First-principles data

La4NiO8 (Cmmm) was studied in r2SCAN meta-GGA, where its unit-cell volume (26 atoms) equals 358.5 Å³.
Within r2SCAN meta-GGA, Mg4TiTaN6 (C2) is found to have a unit-cell volume of 244.1 Å³ and a number of atoms in the cell of 24.
Within r2SCAN meta-GGA, BaAlSnBi (I4/mmm, #139) is found to have a unit-cell volume of 514.2 Å³ and a number of formula units Z of 4.
CaRh5As2 (Immm) was studied in r2SCAN meta-GGA, where its unit-cell volume equals 261.3 Å³ and its number of formula units Z equals 2.
Within vdW-DF2, Ca2HgCuP2 (P-6m2) (remark: doubtful: it relaxed to a cell whose proportions differ from the given one's by over 8%) is found to have a unit-cell volume of 137.6 Å³ and a number of formula units Z of 1.
cupric oxide (CuO) (P4$_{2}$/mmc, #131) was studied in DFT (PBEsol), where its unit-cell volume (Z = 2) equals 42.70 Å³.
Ni$_{6}$SiO$_{8}$ (Fm$\bar{3}$m, #225) was studied in r²SCAN+U, where its unit-cell volume (60 atoms) equals 568.2 Å³.
Within HSE06 hybrid DFT, cadmium sulfide (CdS) (Pmmn, #59) is found to have a unit-cell volume (12 atoms) of 334.8 Å³.
Within r²SCAN+U, Pb$_{4}$Fe$_{2}$O$_{7}$ (C2/m, #12) is found to have a unit-cell volume (Z = 2) of 407.4 Å³.
Within DFT (PBEsol), CsNaOs$_{4}$O$_{12}$ (I$\bar{4}$m2, #119) is found to have a unit-cell volume of 513.4 Å³ and a number of atoms in the cell of 36.
Within r²SCANh, chalcopyrite CuBTe$_{2}$ is found to have a unit-cell volume of 345.0 Å³ and a number of formula units Z of 4.
Within PET-OMat-S (machine-learned potential), Al$_{7}$P$_{2}$As$_{2}$Sb$_{3}$ (R3m, #160) is found to have a unit-cell volume (hexagonal axes) of 1069 Å³, a number of atoms in the cell of 42 and a volume per atom of 25.44 Å³.
Within MACE-MPA-0 (machine-learned potential), NbPt (Amm2, #38) is found to have a unit-cell volume (Z = 6) of 202.3 Å³.
SiSn (P3m1, #156) was studied in GFN1-xTB (tight binding), where its unit-cell volume (38 atoms) equals 1045 Å³.
ZrMnAs (F$\bar{4}$3m, #216) was studied in r2SCAN meta-GGA, where its unit-cell volume equals 218.9 Å³ and its number of atoms in the cell equals 12.
Within r²SCAN+rVV10, Cs2PtGe2 (P-1) is found to have a unit-cell volume (Z = 2) of 319.0 Å³.
PdAu (Pm$\bar{3}$m, #221) was studied in DFT (PBE), where its unit-cell volume (2 atoms) equals 33.34 Å³.
Na2PdO2 (Cmc21) was studied in r2SCAN meta-GGA, where its unit-cell volume equals 257.6 Å³ and its number of formula units Z equals 4.
Within DFT (PBEsol), MnFePtAl$_{3}$ (I4/mmm, #139) is found to have a unit-cell volume (24 atoms) of 302.0 Å³ and a volume per atom of 12.58 Å³.
HfSn$_{3}$O$_{6}$ (P4/mmm, #123) was studied in revTPSS, where its unit-cell volume equals 136.7 Å³ and its number of formula units Z equals 1.
Pb$_{2}$TiTaO$_{6}$ (P4/mmm, #123) was studied in MACE-MPA-0 (machine-learned potential), where its unit-cell volume equals 132.7 Å³ and its number of formula units Z equals 1.
PdTeSe (P2$_{1}$/m, #11) was studied in r2SCAN meta-GGA, where its unit-cell volume equals 136.3 Å³ and its number of atoms in the cell equals 6.
Within HSE06 hybrid DFT, SrZrBiSbO$_{8}$ (Cm, #8) is found to have a unit-cell volume (24 atoms) of 329.6 Å³ and a volume per atom of 13.73 Å³.
ScCu$_{4}$In (F$\bar{4}$3m, #216) was studied in TM, where its unit-cell volume (Z = 4) equals 338.6 Å³.